First-principles data

formula  space group  method  result
RuSn2Br6  R-3, No. 148  vdW-DF-cx  conventional cell volume (hexagonal axes) 781.4 Å³; number of atoms in the cell 27
Ca3Te2S  P-3m1, No. 164  r2SCAN+rVV10  volume of the unit cell 172.1 Å³; number of formula units Z 1
PCl3  Pnma  r2SCAN+rVV10  unit-cell volume (16 atoms) 436.0 Å³
Nb2O5  Pbam  DFT (LDA)  volume of the conventional unit cell 226.7 Å³; number of formula units Z 2; volume per atom 16.20 Å³
PdScB  Cmcm, No. 63  DFT-r2SCAN  unit-cell volume 481.7 Å³; number of atoms in the cell 36; volume per atom 13.38 Å³
Sn2CuAu  P-3m1, No. 164  DFT-PBE  conventional cell volume (4 atoms) 85.74 Å³; volume per atom 21.44 Å³
PbSr3S4  Pm-3m, No. 221  DFT-r2SCAN  volume of the unit cell 218.6 Å³; number of formula units Z 1; volume per atom 27.33 Å³
Ag3Na2RbSb2  R-3m, No. 166  r2SCAN+rVV10  unit-cell volume (hexagonal axes, 24 atoms) 654.7 Å³
Ga8Co3Y3  Immm, No. 71  DFT-r2SCAN  conventional cell volume 476.8 Å³; number of atoms in the cell 28; volume per atom 17.03 Å³
GeSiH2Cl6  Pmc21  r2SCAN+rVV10  conventional cell volume 476.0 Å³; number of formula units Z 2
auric sulfide  Fdd2, No. 43  DFT-PBE  conventional cell volume (Z = 8) 862.4 Å³
WCd2ZnN4  Pc, No. 7  DFT-r2SCAN  unit cell volume (16 atoms) 228.5 Å³; volume per atom 14.28 Å³